Simulation summary

crystal  symmetry  method  result
ScTe  Fm-3m  r²SCAN  volume of the conventional unit cell (8 atoms) 204.7 Å³
Cd3Zn2SeTe4  F222  r²SCAN  volume of the conventional unit cell 1248 Å³; number of atoms in the cell 40; volume per atom 31.20 Å³